## Ca<sub>2</sub>Ti<sub>6</sub>O<sub>11</sub>N<sub>2</sub> (space group Cm, monoclinic)
r2SCAN meta-GGA results
shear modulus: 56.9 GPa
Young's modulus: 150 GPa
Poisson ratio: 0.32
density: 3.72 g/cm³
hydrostatic bulk modulus: 129 GPa
universal anisotropy index: 0.93

## WNi<sub>14</sub>Al (space group P4/mmm, tetragonal)
r2SCAN meta-GGA results
net spin moment (with spin-orbit coupling): 5.94 μB per formula unit